Calculated properties

Task: estimate the r2SCAN+rVV10 result for Bi2C4O6 [C2/m].
Answer: valence band DOS mass 1.6 m₀, effective DOS N_v (T = 300 K) 5e+19 per cm³ and splitting of the top two valence bands 0.65 eV